At the DFT-LDA level, YScF6 in Fm-3m shows a cell volume V (Z = 4) of 563.6 Å³.
According to r²SCAN, Ga3B2Sb5 in Imm2 has a cell volume V (Z = 2) of 481.9 Å³.
At the r²SCAN level, hafnium titanate (HfTiO4) in Cmm2 shows a unit cell volume (12 atoms) of 139.1 Å³.
At the r²SCAN level, RhGe63 in P-43m shows a volume of the unit cell (64 atoms) of 1459 Å³ and a volume per atom of 22.80 Å³.
At the r²SCAN level, In2SnS in I-42d shows a unit cell volume of 494.1 Å³, a number of atoms in the cell of 16 and a volume per atom of 30.88 Å³.
At the GGA-PBEsol level, Pd6CoPtNi4 in Amm2 shows a volume of the conventional unit cell of 312.8 Å³ and a number of formula units Z of 2.
According to GGA-PBEsol, erbium oxyselenide (Er2O2Se) in P-3m1 has a cell volume V (5 atoms) of 82.61 Å³ and a volume per atom of 16.52 Å³.
At the RPBE level, Cs2ZnSn3Se8 in P2_12_12_1 (remark: it relaxed far from the starting structure) shows a unit cell volume of 2368 Å³ and a number of formula units Z of 4.
According to optB88-vdW, WCu4Al in Cmmm has a cell volume V (Z = 2) of 157.6 Å³.
At the GGA-PBEsol level, Ga4B3P7 in R3m shows a cell volume (hexagonal axes) of 683.9 Å³ and a number of formula units Z of 3.
At the r²SCAN level, NaNdF4 in P3 shows a unit cell volume of 236.2 Å³ and a number of atoms in the cell of 18.
At the Stillinger-Weber (force field) level, Cd2HgS2Te in Imm2 shows a unit cell volume (12 atoms) of 330.5 Å³ and a volume per atom of 27.54 Å³.
At the HSE level, AgPbTeF in P4/nmm shows a volume of the conventional unit cell (Z = 2) of 182.0 Å³.
According to GGA-PBE, Mn2CO in P-6m2 has a cell volume of 37.82 Å³ and a number of formula units Z of 1.
At the HSE level, tungstia (WO3) in Pnma (remark: doubtful) shows a unit-cell volume (16 atoms) of 216.2 Å³.
At the PET-OMat-S (machine-learned potential) level, IrPtGe2 in P2_1/m shows a cell volume (Z = 2) of 131.5 Å³.